Calculated properties

| formula | space group | method | volume of the unit cell (Z = 1) [Å³] |
|---|---|---|---|
| Cu$_2$CoSc$_3$ | P2/m | DFT (r2SCAN) | 98.98 |